Simulation summary

1. Ir-Cu compound IrCu7 (space group #225), neutral C in an interstitial position, 32-atom host supercell, Cu-rich regime: HSE06 (remark: doubtful: it includes the strain energy of another functional's geometry) defect formation energy 1.7 eV
2. Ni6AgS8 (nickel silver sulfide) (space group #148), neutral interstitial S, 30 atoms per supercell, pure elements as reference: MACE-MPA-0 (machine-learned potential) defect formation energy 1.3 eV
3. ScIrCoB2 (scandium iridium cobalt boride) (space group #119), neutral Sc vacancy defect, 25 atoms per supercell, pure elements as reference: PBEsol defect formation energy 4.6 eV
4. SnCr2Te4 (tin chromium telluride) (space group #141), neutral Sn vacancy defect, 28 atoms per supercell, pure elements as reference: PBEsol defect formation energy 0.0 eV
5. ZnIn3As3Se (space group #160), neutral In vacancy defect, In-rich conditions: r2SCAN+rVV10 defect formation energy 3.6 eV
6. Sr6HfO8 (strontium hafnium oxide) (space group #225), neutral Hf vacancy defect, Hf-rich conditions: r²SCAN defect formation energy 16.4 eV
7. LaAl2C2 (lanthanum aluminum carbide) (space group #164), neutral La vacancy defect, 30 atoms per supercell, pure elements as reference: PET-OMat-S (machine-learned potential) defect formation energy 2.6 eV
8. ordered In0.5Ga0.5As0.5Sb0.5 (space group #31), neutral antisite Sb on the As sublattice, 32 atoms per supercell, pure elements as reference: HSE06 (remark: doubtful: it includes the strain energy of another functional's geometry) defect formation energy 0.3 eV
9. NbMoCN (space group P-6m2), neutral Nb-on-Mo antisite, 32-atom cell, from the pure elements: BEEF-vdW (remark: doubtful: it includes the strain energy of another functional's geometry) defect formation energy -0.8 eV
10. Ba5V5O14 (barium vanadium oxide) (space group #164), neutral O vacancy defect, O-rich conditions: r²SCAN defect formation energy 5.3 eV
11. Ag-Cu compound Ag3Cu4 (space group #146), neutral Cu vacancy defect (site 1 of 2), 28-atom host supercell, Ag-rich regime: PBEsol defect formation energy 1.1 eV
12. Ca-Cu-Zn compound Ca2Cu9Zn3 (space group #21), neutral Zn vacancy defect, Wyckoff position 2d at (0, 0, 0.5), in the Zn-rich limit: r²SCAN defect formation energy 1.7 eV